Compound, Space group, System, Functional, Remark, Result
SiTe, Cmc21, -2% biaxial strain in the (010) plane, PET-OMAD-S+D3(BJ) (machine-learned potential), doubtful: it relaxed to a cell whose proportions differ from the given one's by over 8%, lowest zone-centre optic mode frequency (negative when imaginary) -26.45 cm^-1
Cs3Al2F9, "P6_3/mmc, hexagonal", -, DFT (r2SCAN), -, vibrational free energy F_vib at T = 50 K 50 meV atom⁻¹; vibrational free energy F_vib at T = 100 K 46 meV atom⁻¹; vibrational free energy F_vib at T = 200 K 29 meV atom⁻¹; vibrational free energy F_vib at T = 298 K 3 meV atom⁻¹; vibrational free energy F_vib at T = 600 K -115 meV atom⁻¹; vibrational free energy F_vib at T = 1000 K -327 meV atom⁻¹
Sn2Ge5Se7, "R-3m, rhombohedral", -, DFT-PBEsol, -, volume per atom 22.8 Å³/atom
Sc4Ru2CuAl, "R-3m, rhombohedral", -, DFT (r2SCAN), -, modulus of elasticity in shear 44.5 GPa; tensile modulus 119 GPa; negative ratio of transverse to axial strain 0.34; mass per unit volume 5.73 g/cc; bulk modulus (K) 121 GPa; universal elastic anisotropy (AU) 0.48
CaHg(CO3)2, "R-3, rhombohedral", -, DFT (r2SCAN), -, volume per atom 12.3 Å³/atom
Hf4Zn3Ga, "Pmmm, orthorhombic", -, DFT (r2SCAN), -, average interband ε₂ between 800 and 2500 nm 39
Ag6Au5Sb, "Immm, orthorhombic", -, DFT (r2SCAN), -, CIELAB lightness L* 89; colour parameter a* -2; b* value 7; C*ab 7
Ca2AsI, "R3m, rhombohedral", -, DFT (r2SCAN), -, ΔHf -1.65 eV/atom
AlN(10-10)/Sr4As2O(001) interface, -, -, r2SCAN+rVV10 with HSE06 band edges, -, valence band offset Ev(film) − Ev(substrate) -1.37 eV; conduction band offset Ec(film) − Ec(substrate) 2.53 eV
K3MnO4, I-42m, -, hybrid DFT (HSE06), -, magnitude of the largest Mn magnetic moment within atomic spheres 1.59 μB
Au2Al, "Fm-3m, cubic", -, DFT (r2SCAN), -, bulk modulus B0 119 GPa
Cu2ZnSiS4, "Pmn2_1, orthorhombic", "neutral missing silicon atom, silicon chemical potential at its upper limit", DFT (r2SCAN), -, formation energy before relaxation 4.91 eV